First-principles data

Ti₃Co₂Ru₂Al (C2/m, monoclinic) by PET-OMat-S (machine-learned potential) => volume of the unit cell 218.1 Å³, number of atoms in the cell 16, volume per atom 13.63 Å³
CsRbCa₂As₂ (P4mm, tetragonal) by PBEsol+D3(BJ) => cell volume 197.1 Å³, number of formula units Z 1
YTl₂BiS₄ (P2/m, monoclinic) by LAK => cell volume V (8 atoms) 226.4 Å³, volume per atom 28.31 Å³
Pb₃Hg₃S₂Se₄ (Cm, monoclinic) by r2SCAN => unit cell volume 763.2 Å³, number of formula units Z 2
GeSi2C2 (R3m) by LDA => conventional cell volume (hexagonal axes) 376.9 Å³, number of atoms in the cell 30, volume per atom 12.56 Å³
Ge2Se3 (P63/mmc) by vdW-DF-cx => conventional cell volume 221.5 Å³, number of atoms in the cell 10
ZrGePbO₆ (P2, monoclinic) by PBE => unit cell volume (Z = 1) 204.6 Å³, volume per atom 22.73 Å³
Si4GeC2Sn (P3m1) by PET-MAD-S 1.6 (machine-learned potential) => unit cell volume 133.5 Å³, number of formula units Z 1